{"compound": "MnFe2Si", "space_group": "Pm-3m", "method": "PET-OMat-S (machine-learned potential)", "remark": "not the ground state", "total energy with respect to the Fm-3m-ordered phase [meV atom⁻¹]": 76.18}
{"compound": "Cs2LiLuI6", "space_group": "P4/mmm", "system": "P4/mmm order with 67% unlike pairs", "method": "PBEsol", "total energy with respect to the Fm-3m-ordered phase [meV atom⁻¹]": 27.61}